First-principles data

Zn2InGa2 (No. 139) | DFT-r2SCAN | real permittivity ε′ at 633 nm: -45 | absorptive part ε_2 of the complex permittivity for 633 nm light: 35
Cu2AgAu2Zn2 (No. 12) | DFT-r2SCAN | real permittivity ε′ at 633 nm: -17 | absorptive part ε_2 of the complex permittivity for 633 nm light: 5.7
LaPdAuGe2 (No. 129) | DFT-r2SCAN | real permittivity ε′ at 633 nm: 0.56 | absorptive part ε_2 of the complex permittivity for 633 nm light: 15
Zr3Ir4Ge2Si2 (No. 71) | DFT-r2SCAN | real permittivity ε′ at 633 nm: 7.5 | absorptive part ε_2 of the complex permittivity for 633 nm light: 19
TiFe3 (Fm-3m) | DFT-r2SCAN | real permittivity ε′ at 633 nm: 7.3 | absorptive part ε_2 of the complex permittivity for 633 nm light: 22
TiMnAs (P-62m) | DFT-r2SCAN | real permittivity ε′ at 633 nm: 1.6 | absorptive part ε_2 of the complex permittivity for 633 nm light: 21
Ca3YGa4 (No. 123) | DFT-r2SCAN | real permittivity ε′ at 633 nm: -3.5 | absorptive part ε_2 of the complex permittivity for 633 nm light: 20
Rh4Zn2SnSi (No. 123) | DFT-r2SCAN | real permittivity ε′ at 633 nm: 0.81 | absorptive part ε_2 of the complex permittivity for 633 nm light: 15
Ti2Ag3 (P4/nmm) | DFT-r2SCAN | real permittivity ε′ at 633 nm: -3.1 | absorptive part ε_2 of the complex permittivity for 633 nm light: 21
CuAuF4 (No. 140) | DFT-r2SCAN | real permittivity ε′ at 633 nm: 1.5 | absorptive part ε_2 of the complex permittivity for 633 nm light: 2.4
Pt3CuBe2 (P4/mmm) | DFT-r2SCAN | real permittivity ε′ at 633 nm: -0.91 | absorptive part ε_2 of the complex permittivity for 633 nm light: 20
SrCuOSe (No. 186) | DFT-r2SCAN | real permittivity ε′ at 633 nm: -0.17 | absorptive part ε_2 of the complex permittivity for 633 nm light: 2.7
Fe2Ni (No. 71) | DFT-r2SCAN | real permittivity ε′ at 633 nm: -2.0 | absorptive part ε_2 of the complex permittivity for 633 nm light: 22
Er5Ni2Te2 (Cmcm) | DFT-r2SCAN | real permittivity ε′ at 633 nm: 2.5 | absorptive part ε_2 of the complex permittivity for 633 nm light: 12
C36 TaZn2 (No. 194) | DFT-r2SCAN | real permittivity ε′ at 633 nm: -1.7 | absorptive part ε_2 of the complex permittivity for 633 nm light: 18
Mg5In2Al (I4/mmm) | DFT-r2SCAN | real permittivity ε′ at 633 nm: -36 | absorptive part ε_2 of the complex permittivity for 633 nm light: 21
NiInSn (F-43m) | DFT-r2SCAN | real permittivity ε′ at 633 nm: 13 | absorptive part ε_2 of the complex permittivity for 633 nm light: 20
Mg2GaBi (No. 123) | DFT-r2SCAN | real permittivity ε′ at 633 nm: -10 | absorptive part ε_2 of the complex permittivity for 633 nm light: 17
Sc8AsSe4S3 (R-3m) | DFT-r2SCAN | real permittivity ε′ at 633 nm: -3.4 | absorptive part ε_2 of the complex permittivity for 633 nm light: 4.8
CuHgCr4S8 (No. 216) | DFT-r2SCAN | real permittivity ε′ at 633 nm: 11 | absorptive part ε_2 of the complex permittivity for 633 nm light: 6.3
Pt5InSb (P4/mmm) | DFT-r2SCAN | real permittivity ε′ at 633 nm: -7.8 | absorptive part ε_2 of the complex permittivity for 633 nm light: 35
ScNi2Sn (No. 194) | DFT-r2SCAN | real permittivity ε′ at 633 nm: 0.81 | absorptive part ε_2 of the complex permittivity for 633 nm light: 14
Pd5AgBi (No. 123) | DFT-r2SCAN | real permittivity ε′ at 633 nm: -8.4 | absorptive part ε_2 of the complex permittivity for 633 nm light: 19
Sc6Au2CO (No. 225) | DFT-r2SCAN | real permittivity ε′ at 633 nm: 8.4 | absorptive part ε_2 of the complex permittivity for 633 nm light: 17
AgSb2 (No. 164) | r2SCAN+rVV10 | real permittivity ε′ at 633 nm: -22 | absorptive part ε_2 of the complex permittivity for 633 nm light: 48
LaMg3Ir (No. 11) | DFT-r2SCAN | real permittivity ε′ at 633 nm: -7.1 | absorptive part ε_2 of the complex permittivity for 633 nm light: 19
Mg4Ga2Bi (No. 119) | DFT-r2SCAN | real permittivity ε′ at 633 nm: -6.0 | absorptive part ε_2 of the complex permittivity for 633 nm light: 25
ZrRhPdAu (No. 47) | DFT-r2SCAN | real permittivity ε′ at 633 nm: 30 | absorptive part ε_2 of the complex permittivity for 633 nm light: 41
Mg6Ag5 (No. 71) | DFT-r2SCAN | real permittivity ε′ at 633 nm: -14 | absorptive part ε_2 of the complex permittivity for 633 nm light: 11
Mn2NiZn (No. 99) | DFT-r2SCAN | real permittivity ε′ at 633 nm: 7.0 | absorptive part ε_2 of the complex permittivity for 633 nm light: 22
Ag2RuO4 (No. 12) | DFT-r2SCAN | real permittivity ε′ at 633 nm: 2.5 | absorptive part ε_2 of the complex permittivity for 633 nm light: 12
SrGa2Si2 (I4/mmm) | DFT-r2SCAN | real permittivity ε′ at 633 nm: 3.4 | absorptive part ε_2 of the complex permittivity for 633 nm light: 20